compound, space group, case, theory, surface ionization potential [eV]
strontium lanthanum gallium oxide (SrLaGaO4), I4mm, "(100)-oriented surface, film thickness 9.6 Å", PBEsol, 4.47